Simulation summary

Pt3Ag2Au4 in Cm, (001) surface by PET-MAD, on structures that it relaxed and DFT didn't (remark: on the PtAgAu side of (001), next to Pt) => dissociative adsorption barrier of gas-phase H$_{2}$O (MLIP, on MLIP-relaxed structures) 0.49 eV, H$_{2}$O dissociation barrier from the adsorbed state, with energies and relaxed structures from a machine-learned interatomic potential 0.73 eV, transition-state energy E$_{TS}$ for dissociative adsorption of H$_{2}$O (ML force field for both relaxation and energies) 0.49 eV